When ZrMo2O8 (zirconium molybdate) in C2/c is calculated with r²SCAN+rVV10, the magnetic moment is 0.00 μB per formula unit.
When Al3Fe2Ru in P4/mmm is calculated with r2SCAN (remark: doubtful: it relaxed to a cell whose proportions differ from the given one's by over 8%; other calculations of this phase find no net moment), the magnetic moment is 4.00 μB/formula unit.
When 3R-cuprous ferrite is calculated with BEEF-vdW (remark: in its own antiferromagnetic order), the magnetic moment is 0.00 μB/formula unit.
When B2Fe2O7Pb in R32 is calculated with r²SCAN+U, the magnetic moment per formula unit is 0.00 μB.